Calculated properties

With r2SCAN+rVV10, we obtain for amorphous 76.5ZnO-23.5In2O3 (mol%) (remark: a learned potential made the glass) a material density of 6.13 g/cm^3.
Calculations on Pm-3m PdCu3(110) on F-43m BN(110) with r2SCAN+rVV10 (remark: this method failed a lab check: work of separation) yield a work of separation of 1.87 J/m^2.
With hybrid DFT (HSE06), we obtain for IIrKO6 (#149) a largest sphere-integrated Ir moment magnitude of 0.47 μ_B and a largest sphere-integrated O moment magnitude of 0.13 μ_B.
Calculations on Mo4Ta3W (#123) with DFT (r2SCAN) yield a hyperbolic window width of 0.00 eV and an average interband ε₂ between 800 and 2500 nm of 31.